DFT results

At the DFT-HSE06 level, the Nb-Zn compound NbZn4 (space group R-3m) (cell parameters taken from NbAu4) shows a computed bandgap energy of 0.00 eV.